r2SCAN gives YZr5N6 (C2/m) a permittivity at 633 nm (ε1) of -11 and a permittivity at 633 nm (ε2) of 1.2. r2SCAN predicts that HfVB4 (Immm) has a permittivity at 633 nm (ε1) of 0.16 and a permittivity at 633 nm (ε2) of 19. r²SCAN+rVV10 gives NdSb (P4/mmm) a permittivity at 633 nm (ε1) of 6.9 and a permittivity at 633 nm (ε2) of 16. r2SCAN predicts that SnNi9Sb2 (P4/mmm) has a permittivity at 633 nm (ε1) of -11 and a permittivity at 633 nm (ε2) of 20. r²SCAN+rVV10 gives Y5SrTe6 (C2/m) a permittivity at 633 nm (ε1) of -0.71 and a permittivity at 633 nm (ε2) of 2.4. r2SCAN predicts that AgTi2HfN (P4/mmm) has a permittivity at 633 nm (ε1) of 3.6 and a permittivity at 633 nm (ε2) of 20. r²SCAN+rVV10 gives SnAgSeS (P4mm) a permittivity at 633 nm (ε1) of 3.1 and a permittivity at 633 nm (ε2) of 2.4. r2SCAN gives Zn4PtSc (Pmma) a permittivity at 633 nm (ε1) of -4.5 and a permittivity at 633 nm (ε2) of 20. r2SCAN gives ZnRhTiMg (P4mm) a permittivity at 633 nm (ε1) of 8.8 and a permittivity at 633 nm (ε2) of 21. r2SCAN gives Rh4Ge3As (Pm) a permittivity at 633 nm (ε1) of 14 and a permittivity at 633 nm (ε2) of 21. r2SCAN predicts that Ag2Pd3Mg (Cmmm) has a permittivity at 633 nm (ε1) of -8.0 and a permittivity at 633 nm (ε2) of 17. r2SCAN predicts that RhPt3B2 (C2/m) has a permittivity at 633 nm (ε1) of -0.76 and a permittivity at 633 nm (ε2) of 17. r2SCAN predicts that Hf4Ru2In5 (P2/m) has a permittivity at 633 nm (ε1) of -0.02 and a permittivity at 633 nm (ε2) of 24. r2SCAN predicts that ZnNiV (I4mm) has a permittivity at 633 nm (ε1) of 5.2 and a permittivity at 633 nm (ε2) of 22. r2SCAN predicts that GaAu2Ba (Pmmn) has a permittivity at 633 nm (ε1) of -5.2 and a permittivity at 633 nm (ε2) of 11. r2SCAN gives In9Pd2La3 (Immm) a permittivity at 633 nm (ε1) of -5.2 and a permittivity at 633 nm (ε2) of 24. r2SCAN predicts that GaNb4Si (P4/mcc) has a permittivity at 633 nm (ε1) of 1.3 and a permittivity at 633 nm (ε2) of 26. r2SCAN predicts that NiFeTi2 (P4/mmm) has a permittivity at 633 nm (ε1) of 6.0 and a permittivity at 633 nm (ε2) of 20. r2SCAN gives ScAuAl4Ge2 (R-3m) a permittivity at 633 nm (ε1) of 13 and a permittivity at 633 nm (ε2) of 22. r2SCAN gives In3Au2Hf3 (P-62m) a permittivity at 633 nm (ε1) of -5.2 and a permittivity at 633 nm (ε2) of 20. r2SCAN predicts that BiInSr4 (Pmmn) has a permittivity at 633 nm (ε1) of 0.61 and a permittivity at 633 nm (ε2) of 14. r2SCAN gives ZrHf2Sc (Imm2) a permittivity at 633 nm (ε1) of 5.8 and a permittivity at 633 nm (ε2) of 24. r2SCAN predicts that Ir3Cr (P63/mmc) has a permittivity at 633 nm (ε1) of 19 and a permittivity at 633 nm (ε2) of 41. r2SCAN predicts that InRhPt2 (I4/mmm) has a permittivity at 633 nm (ε1) of -2.8 and a permittivity at 633 nm (ε2) of 24.